DFT results

In2Ga3P3Bi2 [R3m] was studied in HSE06, where its unit-cell volume (hexagonal axes) equals 806.4 Å³ and its number of formula units Z equals 3.
Within r2SCAN+rVV10, Fe3TaSe5 [#156] is found to have a unit-cell volume (Z = 1) of 189.2 Å³.
Within PW91, B2 cobalt monoaluminide is found to have a unit-cell volume of 23.35 Å³ and a number of atoms in the cell of 2.
TiAu2 [#139] was studied in MACE-MPA-0 (machine-learned potential), where its unit-cell volume (6 atoms) equals 103.3 Å³.
Co7Ge2 [C2/m] was studied in r2SCAN, where its unit-cell volume equals 202.5 Å³ and its number of formula units Z equals 2.
MgTaRu2 [#225] was studied in r2SCAN, where its unit-cell volume (Z = 4) equals 241.2 Å³.
Within HSE06, KClF2 [R-3m] is found to have a unit-cell volume (hexagonal axes) of 283.2 Å³, a number of atoms in the cell of 12 and a volume per atom of 23.60 Å³.
Within r2SCAN, In3Ga4Sn4 [#38] is found to have a unit-cell volume of 530.0 Å³ and a number of formula units Z of 2.
Within PET-OMat-S (machine-learned potential), Ti3TaNb2C6 [#187] is found to have a unit-cell volume (12 atoms) of 142.8 Å³.
ScGa2AlO6 [#146] was studied in PBE, where its unit-cell volume (hexagonal axes) equals 304.4 Å³ and its number of formula units Z equals 3.
Within PET-OMat-S+D3(BJ) (machine-learned potential), silicon(IV) selenide (SiSe2) [#72] is found to have a unit-cell volume (Z = 4) of 324.9 Å³ and a volume per atom of 27.07 Å³.
Within MACE-MPA-0 (machine-learned potential), Ta4CO2N [#123] (remark: doubtful: it relaxed to a cell whose proportions differ from the given one's by over 8%) is found to have a unit-cell volume (16 atoms) of 180.5 Å³.